DFT results

La₃VO₈H₃ in P2₁/m, no. 11
functional: r2SCAN+U
energy above the convex hull: 0.0 meV/atom
density: 5.27 g/cm³